{"formula": "2H-tungsten diselenide", "case": "substitutional La impurity at the W site (LaW)", "xc": "r²SCAN+rVV10 with HSE06 band edges", "remark": "further charges may be stable", "0–0 transition energy for electron capture starting from charge state 0 [eV]": 1.08, "relaxation energy for electron capture in charge state 0 [eV]": 0.11, "average phonon energy ⟨ħω⟩ for electron trapping at a defect of charge 0 [meV]": 18, "lower bound on the electron–phonon coupling strength (Huang–Rhys S) for electron capture at defect charge 0": 6.0, "classical energy barrier to non-radiative electron capture by the defect in charge state 0 [eV]": 2.20, "vertical emission energy for radiative electron capture by the 0 state [eV]": 0.97}
{"formula": "monoclinic BaAlNbO₅", "sg": "C2/c, no. 15", "case": "Nb antisite on the Al site (NbAl)", "xc": "r²SCAN with HSE06 band edges", "remark": "further charges may be stable", "ZPL for capture of a valence-band hole (initial charge state +1) [eV]": 3.71, "relaxation energy for hole capture in charge state +1 [eV]": 0.81, "⟨ħω⟩ (h⁺ capture, initial q = +1) [meV]": 90, "lower bound on the electron–phonon coupling strength (Huang–Rhys S) for hole capture at defect charge +1": 8.9, "classical nonradiative hole-trapping barrier (defect charge +1 before capture) [eV]": 2.61, "PL peak position for radiative hole capture by the +1 charge state [eV]": 2.90}
{"formula": "orthorhombic Cu₃P₄S₃Br₃", "sg": "Pnma, no. 62", "case": "substitutional O impurity at the Br site (OBr), 8d site (0.2, 0.05, 0.84)", "xc": "r²SCAN with HSE06 band edges", "0–0 transition energy for electron capture starting from charge state 0 [eV]": 1.44, "relaxation energy for electron capture in charge state 0 [eV]": 0.30, "average phonon energy ⟨ħω⟩ for electron trapping at a defect of charge 0 [meV]": 25, "classical energy barrier to non-radiative electron capture by the defect in charge state 0 [eV]": 1.07, "vertical emission energy for radiative electron capture by the 0 state [eV]": 1.14, "emission FWHM at 300 K for electron capture in charge state 0 [eV]": 0.30}
{"formula": "orthorhombic HgZn₃Se₄", "sg": "Pmn2₁, no. 31", "case": "Se interstitial (Seᵢ)", "xc": "r²SCAN+rVV10 with HSE06 band edges", "0–0 transition energy for electron capture starting from charge state +1 [eV]": 1.34, "relaxation energy for electron capture in charge state +1 [eV]": 0.40, "vertical emission energy for radiative electron capture by the +1 state [eV]": 0.94, "emission FWHM at 300 K for electron capture in charge state +1 [eV]": 0.34}
{"formula": "YCuOSe", "sg": "P4/nmm", "case": "interstitial H", "xc": "r²SCAN with HSE06 band edges", "0–0 transition energy for electron capture starting from charge state 0 [eV]": 1.25, "relaxation energy for electron capture in charge state 0 [eV]": 0.38, "average phonon energy ⟨ħω⟩ for electron trapping at a defect of charge 0 [meV]": 95, "classical energy barrier to non-radiative electron capture by the defect in charge state 0 [eV]": 0.50, "vertical emission energy for radiative electron capture by the 0 state [eV]": 0.87, "emission FWHM at 300 K for electron capture in charge state 0 [eV]": 0.46}
{"formula": "cubic strontium titanate", "sg": "Pm3̄m, no. 221", "case": "substitutional Ru impurity at the Sr site (RuSr)", "xc": "r²SCAN with HSE06 band edges", "remark": "further charges may be stable; The perfect crystal gains by a distortion that a defect or a carrier set off in the larger supercell, so it is probably unstable at 0 K, and these numbers are for the undistorted form", "ZPL for capture of a valence-band hole (initial charge state +1) [eV]": 1.77, "relaxation energy for hole capture in charge state +1 [eV]": 0.81, "⟨ħω⟩ (h⁺ capture, initial q = +1) [meV]": 62, "classical nonradiative hole-trapping barrier (defect charge +1 before capture) [eV]": 0.28, "PL peak position for radiative hole capture by the +1 charge state [eV]": 0.96, "spectral width of the emission at T = 300 K (h⁺ capture, initial q = +1) [eV]": 0.58}
{"formula": "hexagonal La₃CuSiSe₇", "sg": "P6₃, no. 173", "case": "substitutional Zr impurity at the La site (ZrLa)", "xc": "r²SCAN+rVV10 with HSE06 band edges", "ZPL for capture of a valence-band hole (initial charge state 0) [eV]": 1.64, "relaxation energy for hole capture in charge state 0 [eV]": 0.31, "⟨ħω⟩ (h⁺ capture, initial q = 0) [meV]": 20, "lower bound on the electron–phonon coupling strength (Huang–Rhys S) for hole capture at defect charge 0": 15.5, "PL peak position for radiative hole capture by the 0 charge state [eV]": 1.33}
{"formula": "zincblende aluminum nitride", "case": "substitutional Mg impurity at the Al site (MgAl)", "xc": "r²SCAN with HSE06 band edges", "remark": "further charges may be stable", "0–0 transition energy for electron capture starting from charge state 0 [eV]": 3.25, "relaxation energy for electron capture in charge state 0 [eV]": 0.66, "average phonon energy ⟨ħω⟩ for electron trapping at a defect of charge 0 [meV]": 77, "lower bound on the electron–phonon coupling strength (Huang–Rhys S) for electron capture at defect charge 0": 8.5, "classical energy barrier to non-radiative electron capture by the defect in charge state 0 [eV]": 2.56, "vertical emission energy for radiative electron capture by the 0 state [eV]": 2.59}
{"formula": "4H-silicon carbide", "sg": "P6₃mc, no. 186", "case": "Pd interstitial (Pdᵢ)", "xc": "r²SCAN with HSE06 band edges", "remark": "further charges may be stable", "0–0 transition energy for electron capture starting from charge state +1 [eV]": 1.98, "relaxation energy for electron capture in charge state +1 [eV]": 0.44, "average phonon energy ⟨ħω⟩ for electron trapping at a defect of charge +1 [meV]": 61, "classical energy barrier to non-radiative electron capture by the defect in charge state +1 [eV]": 1.36, "vertical emission energy for radiative electron capture by the +1 state [eV]": 1.54, "emission FWHM at 300 K for electron capture in charge state +1 [eV]": 0.42}
{"formula": "beta-Y2Si2O7", "sg": "C2/m", "case": "F on O's site, site 4i at 0.38 0 0.71", "xc": "r²SCAN with HSE06 band edges", "ZPL for capture of a valence-band hole (initial charge state -1) [eV]": 4.94, "relaxation energy for hole capture in charge state -1 [eV]": 1.30, "⟨ħω⟩ (h⁺ capture, initial q = -1) [meV]": 73, "lower bound on the electron–phonon coupling strength (Huang–Rhys S) for hole capture at defect charge -1": 17.8, "classical nonradiative hole-trapping barrier (defect charge -1 before capture) [eV]": 2.55, "PL peak position for radiative hole capture by the -1 charge state [eV]": 3.64}
{"formula": "YSc2In3Se6", "sg": "C2/m", "case": "Sn on In's site, site 2d at 0 0.5 0.5", "xc": "r²SCAN+rVV10 with HSE06 band edges", "remark": "further charges may be stable", "0–0 transition energy for electron capture starting from charge state -1 [eV]": 0.42, "relaxation energy for electron capture in charge state -1 [eV]": 0.34, "average phonon energy ⟨ħω⟩ for electron trapping at a defect of charge -1 [meV]": 8, "lower bound on the electron–phonon coupling strength (Huang–Rhys S) for electron capture at defect charge -1": 39.9, "classical energy barrier to non-radiative electron capture by the defect in charge state -1 [eV]": 0.00}
{"formula": "rocksalt magnesium oxide", "case": "O vacancy defect (VO)", "xc": "DD-RSH-CAM", "remark": "further charges may be stable", "0–0 transition energy for electron capture starting from charge state +2 [eV]": 4.64, "relaxation energy for electron capture in charge state +2 [eV]": 1.31, "average phonon energy ⟨ħω⟩ for electron trapping at a defect of charge +2 [meV]": 70, "lower bound on the electron–phonon coupling strength (Huang–Rhys S) for electron capture at defect charge +2": 18.6, "classical energy barrier to non-radiative electron capture by the defect in charge state +2 [eV]": 2.12, "vertical emission energy for radiative electron capture by the +2 state [eV]": 3.33}
{"formula": "orthorhombic AgAlTeSe", "sg": "I2₁2₁2₁, no. 24", "case": "Te vacancy defect (VTe)", "xc": "r²SCAN+rVV10 with HSE06 band edges", "remark": "further charges may be stable", "ZPL for capture of a valence-band hole (initial charge state -2) [eV]": 1.41, "relaxation energy for hole capture in charge state -2 [eV]": 0.46, "PL peak position for radiative hole capture by the -2 charge state [eV]": 0.94, "spectral width of the emission at T = 300 K (h⁺ capture, initial q = -2) [eV]": 0.37}
{"formula": "V2Te2O9", "sg": "P21/c", "case": "interstitial Te", "xc": "r²SCAN with HSE06 band edges", "ZPL for capture of a valence-band hole (initial charge state +3) [eV]": 1.88, "relaxation energy for hole capture in charge state +3 [eV]": 0.57, "⟨ħω⟩ (h⁺ capture, initial q = +3) [meV]": 76, "lower bound on the electron–phonon coupling strength (Huang–Rhys S) for hole capture at defect charge +3": 7.5, "PL peak position for radiative hole capture by the +3 charge state [eV]": 1.30}
{"formula": "Cd3ZnTe4", "sg": "P-43m", "case": "V on Zn's site", "xc": "HSE06 hybrid DFT", "0–0 transition energy for electron capture starting from charge state +1 [eV]": 1.08, "relaxation energy for electron capture in charge state +1 [eV]": 0.31, "average phonon energy ⟨ħω⟩ for electron trapping at a defect of charge +1 [meV]": 16, "lower bound on the electron–phonon coupling strength (Huang–Rhys S) for electron capture at defect charge +1": 19.1, "classical energy barrier to non-radiative electron capture by the defect in charge state +1 [eV]": 0.48, "vertical emission energy for radiative electron capture by the +1 state [eV]": 0.77}
{"formula": "ZnAl2O4 spinel", "sg": "Fd-3m", "case": "Zn vacancy", "xc": "r²SCAN with HSE06 band edges", "0–0 transition energy for electron capture starting from charge state -1 [eV]": 3.55, "relaxation energy for electron capture in charge state -1 [eV]": 1.24, "average phonon energy ⟨ħω⟩ for electron trapping at a defect of charge -1 [meV]": 79, "lower bound on the electron–phonon coupling strength (Huang–Rhys S) for electron capture at defect charge -1": 15.8, "classical energy barrier to non-radiative electron capture by the defect in charge state -1 [eV]": 1.07, "vertical emission energy for radiative electron capture by the -1 state [eV]": 2.31}
{"formula": "bixbyite indium oxide", "sg": "Ia3̄, no. 206", "case": "substitutional Na impurity at the In site (NaIn), 24d site (0.28, 0, 0.25)", "xc": "DD-RSH-CAM", "remark": "further charges may be stable", "ZPL for capture of a valence-band hole (initial charge state 0) [eV]": 2.10, "relaxation energy for hole capture in charge state 0 [eV]": 1.67, "⟨ħω⟩ (h⁺ capture, initial q = 0) [meV]": 79, "lower bound on the electron–phonon coupling strength (Huang–Rhys S) for hole capture at defect charge 0": 21.3, "classical nonradiative hole-trapping barrier (defect charge 0 before capture) [eV]": 0.03}
{"formula": "orthorhombic Mg₂SnGeN₄", "sg": "Pmn2₁, no. 31", "case": "substitutional Al impurity at the Sn site (AlSn)", "xc": "r²SCAN with HSE06 band edges", "remark": "further charges may be stable", "0–0 transition energy for electron capture starting from charge state 0 [eV]": 1.76, "relaxation energy for electron capture in charge state 0 [eV]": 0.55, "average phonon energy ⟨ħω⟩ for electron trapping at a defect of charge 0 [meV]": 62, "lower bound on the electron–phonon coupling strength (Huang–Rhys S) for electron capture at defect charge 0": 8.9, "classical energy barrier to non-radiative electron capture by the defect in charge state 0 [eV]": 0.66, "vertical emission energy for radiative electron capture by the 0 state [eV]": 1.21}
{"formula": "tetragonal AgCd₂GaSe₄", "sg": "I4̄2m, no. 121", "case": "substitutional Co impurity at the Ga site (CoGa)", "xc": "r²SCAN+rVV10 with HSE06 band edges", "0–0 transition energy for electron capture starting from charge state 0 [eV]": 0.86, "relaxation energy for electron capture in charge state 0 [eV]": 0.14, "vertical emission energy for radiative electron capture by the 0 state [eV]": 0.72, "emission FWHM at 300 K for electron capture in charge state 0 [eV]": 0.20}
{"formula": "monoclinic PbTi₃O₇", "sg": "P2₁/m, no. 11", "case": "O interstitial (Oᵢ)", "xc": "r²SCAN with HSE06 band edges", "remark": "further charges may be stable", "0–0 transition energy for electron capture starting from charge state 0 [eV]": 1.69, "relaxation energy for electron capture in charge state 0 [eV]": 0.96, "average phonon energy ⟨ħω⟩ for electron trapping at a defect of charge 0 [meV]": 55, "lower bound on the electron–phonon coupling strength (Huang–Rhys S) for electron capture at defect charge 0": 17.5, "classical energy barrier to non-radiative electron capture by the defect in charge state 0 [eV]": 0.14, "vertical emission energy for radiative electron capture by the 0 state [eV]": 0.73}
{"formula": "monoclinic KSi₂P₃", "sg": "C2/c, no. 15", "case": "Si antisite on the P site (SiP), crystallographic site 8f, atomic coordinates (0.13, 0.19, 0.32)", "xc": "r²SCAN with HSE06 band edges", "ZPL for capture of a valence-band hole (initial charge state -1) [eV]": 1.03, "relaxation energy for hole capture in charge state -1 [eV]": 0.38, "⟨ħω⟩ (h⁺ capture, initial q = -1) [meV]": 31, "lower bound on the electron–phonon coupling strength (Huang–Rhys S) for hole capture at defect charge -1": 12.4, "classical nonradiative hole-trapping barrier (defect charge -1 before capture) [eV]": 0.27, "PL peak position for radiative hole capture by the -1 charge state [eV]": 0.65}
{"formula": "SrCaSi", "sg": "Pnma", "case": "N on Si's site", "xc": "r²SCAN with HSE06 band edges", "ZPL for capture of a valence-band hole (initial charge state 0) [eV]": 0.68, "relaxation energy for hole capture in charge state 0 [eV]": 0.26, "⟨ħω⟩ (h⁺ capture, initial q = 0) [meV]": 30, "lower bound on the electron–phonon coupling strength (Huang–Rhys S) for hole capture at defect charge 0": 8.7, "classical nonradiative hole-trapping barrier (defect charge 0 before capture) [eV]": 0.17, "PL peak position for radiative hole capture by the 0 charge state [eV]": 0.42}
{"formula": "monoclinic Bi₂Te₂O₅(TeO₃)₂", "sg": "P2₁/c, no. 14", "case": "substitutional Fe impurity at the Te site (FeTe), reduced coordinates (0.04, 0.16, 0.25), position 4e", "xc": "r²SCAN with HSE06 band edges", "remark": "further charges may be stable", "ZPL for capture of a valence-band hole (initial charge state -2) [eV]": 2.30, "relaxation energy for hole capture in charge state -2 [eV]": 0.96, "⟨ħω⟩ (h⁺ capture, initial q = -2) [meV]": 51, "lower bound on the electron–phonon coupling strength (Huang–Rhys S) for hole capture at defect charge -2": 18.7, "classical nonradiative hole-trapping barrier (defect charge -2 before capture) [eV]": 0.47, "PL peak position for radiative hole capture by the -2 charge state [eV]": 1.34}
{"formula": "alpha-Ga4GeO8", "sg": "C2/m", "case": "Cr on Ga's site, site 4i at 0.24 0 0.64", "xc": "r²SCAN with HSE06 band edges", "remark": "further charges may be stable", "0–0 transition energy for electron capture starting from charge state +1 [eV]": 2.61, "relaxation energy for electron capture in charge state +1 [eV]": 0.84, "average phonon energy ⟨ħω⟩ for electron trapping at a defect of charge +1 [meV]": 82, "lower bound on the electron–phonon coupling strength (Huang–Rhys S) for electron capture at defect charge +1": 10.2, "classical energy barrier to non-radiative electron capture by the defect in charge state +1 [eV]": 0.95, "vertical emission energy for radiative electron capture by the +1 state [eV]": 1.78}